First-principles data

| formula | space group | case | method | result |
|---|---|---|---|---|
| ordered Mg₀.₂₅Hg₀.₇₅Te | P4̄3m | Hg 4f7/2 core-level photoemission | HSE06 | binding energy relative to the valence band maximum 98.45 eV |
| rhodochrosite (manganese(II) carbonate) | - | (011̄2) slab, terminated by half a plane of CO, with O beneath, from the bulk band edges | HSE06 | valence band maximum below the vacuum level 7.82 eV |
| ordered Ga₀.₂₅Al₀.₇₅N | Pmn2₁ | N antisite on the Al site, crystallographic site 2a located at 0, 0.83, 0.5 | r²SCAN with HSE06 band edges | zero-phonon line energy E_ZPL for capture of an electron by the defect with charge +1 2.58 eV; Franck–Condon relaxation energy on electron trapping by the +1 charge state 0.77 eV; average phonon energy for electron capture in charge state +1 63 meV; classical nonradiative multiphonon (NMP) barrier for electron capture in charge state +1 1.08 eV; free-to-bound emission peak (radiative electron capture, initial q = +1) 1.82 eV; emission bandwidth at 300 K for electron capture by a center of charge +1 0.57 eV |
| Na₂HPO₃·5H₂O | Pmn2₁ | - | r²SCAN+rVV10 | bandgap pressure coefficient α_P 178 meV/GPa; theoretical volumetric deformation potential of the energy gap -5.71 eV; theoretical rate of change of the minimum vertical gap with the natural logarithm of volume -5.50 eV; B 32.2 GPa |
| ZrSc₂Cd | P4/mmm | +1.5% (001) biaxial strain | r2SCAN | lattice strain perpendicular to the (001) planes -1.966 % |
| lanthanum yttrium oxide | P2₁/m | - | r2SCAN | principal component of the electric field gradient at the lanthanum site 17.9 ×10²¹ V/m²; EFG asymmetry parameter η at the La site 0.67; magnitude of the La quadrupole coupling constant 89.1 MHz; La NQR frequency ν_NQR (highest line) 18.2 MHz; principal component of the electric field gradient at the yttrium site -11.7 ×10²¹ V/m²; EFG asymmetry parameter η at the Y site 0.50 |
| RaGd2PtO5 | P4/mbm | - | r2SCAN | principal component of the electric field gradient at the radium site -16.8 ×10²¹ V/m²; EFG asymmetry parameter η at the Ra site 0.00; principal component of the electric field gradient at the gadolinium site 11.7 ×10²¹ V/m²; EFG asymmetry parameter η at the Gd site 0.17; magnitude of the Gd quadrupole coupling constant 360 MHz; Gd NQR frequency ν_NQR (highest line) 181 MHz |
| Pb₄SrS₅ | Immm | - | r²SCAN+rVV10 | mean atomic volume 26.5 A^3/atom |